First-principles data

compound	symmetry	system	theory	remark	result
PdPtCu$_2$	Cmmm	-	r²SCAN	-	bulk modulus 195 GPa
L12 TaIr$_3$	-	at 8 GPa	GGA-PBEsol	-	density of states within about 0.2 eV of the Fermi level 0.349 states/eV per atom; mean Fermi velocity 6.296 10⁵ m/s
δ′-strontium metasilicate (100) surface	-	-	G0W0@r2SCAN, with the vacuum from r2SCAN	about 1.6 eV less on a face of like energy	surface electron affinity by G0W0 at the most stable face 1.28 eV; surface ionisation energy by G0W0 at the most stable face 9.13 eV
Na$_3$Mn$_2$PuS$_6$	C2/m	-	HSE	-	theoretical band gap 0.00 eV